crystal  symmetry  system  theory  remark  result
Fe6GaIn4MnO18  Pnnm, #58  -  r2SCAN+U+rVV10, by a search for non-collinear orders  -  net moment μ_net with unconstrained spin directions 2.92 μB per formula unit
Br6KNaTe  P312, #149  neutral Li interstitial defect (Li_{i}), 27-atom supercell, referenced to the pure elements  DFT (PBEsol)  -  energy of formation -1.38 eV
LaTiGe  P4/nmm  neutral Ti vacancy, Ti-rich  r2SCAN meta-GGA  -  energy of formation 2.02 eV
AuPd3Zr8  P4/mmm, #123  -  r2SCAN meta-GGA  -  bulk modulus B_0 129 GPa
Sn3BrF5  P21/c  -  r2SCAN shifted to the HSE06 gap  -  refractive index in the long-wavelength limit 1.98; ε_inf 3.93; index of refraction n for 589 nm light 2.06; birefringence in the long-wavelength limit 0.038; double refraction for 589 nm light 0.047; Abbe coefficient 17
H6LiRuY  F-43m, #216  -  AFQMC on the volume (with the RPA's size correction and r2SCAN's curve)  -  bulk modulus from auxiliary-field quantum Monte Carlo 75.9 GPa; V_0 (AFQMC) 8.76 Å^3/atom
Al2CdMn  I4/mmm, #139  -  HSE06 hybrid DFT  not the ground state; doubtful  enthalpy of formation 0.07 eV atom⁻¹
BrCl2Na  R-3m, #166  -  vdW-DF-cx  -  minimum optical phonon frequency ω_min at the Γ point (imaginary modes negative) 73.43 1/cm
Ho3GaS6  Cmc21  -  r2SCAN meta-GGA  -  κ_ph,a (300 K, r2SCAN BTE) 3.56 W/(m K); lattice thermal conductivity along the b axis at 300 K (BTE, r2SCAN) 2.56 W/(m K); c-axis κ_lat at 300 K from first-principles Boltzmann transport (r²SCAN) 3.70 W/(m K); Λ_50 at 300 K (phonon BTE, r2SCAN) 64.8 nm; isotope-pure κ_ph at T = 300 K, averaged over directions (BTE, r2SCAN) 3.28 W/(m K); four-phonon (4ph) share of scattering among the phonons responsible for heat transport at 300 K from the Peierls–Boltzmann equation in r2SCAN 5.0 %
RhPdGa2  P4/mmm  -  r2SCAN meta-GGA  -  first-neighbor distance r(Pd–Ga) 2.65 Å; first-neighbor distance r(Rh–Ga) 2.65 Å
Ca3Be2(HPO4)2(PO4)2·4H2O  P21/c  -  r2SCAN meta-GGA  -  electron DOS mass m_de 0.52 m_0; effective density of states in the conduction band at 300 K 9.3e+18 cm⁻³; E_CB2 − E_CB1 0.54 eV; hole effective mass 13 m_0; m_h* (DOS) 12 m_0; effective density of states in the valence band at 300 K 1e+21 cm⁻³
Ag3F7Pd  Cm, #8  -  r2SCAN meta-GGA  -  first-neighbor distance r(Pd–F) 1.93 Å; first-neighbor distance r(Ag–F) 2.21 Å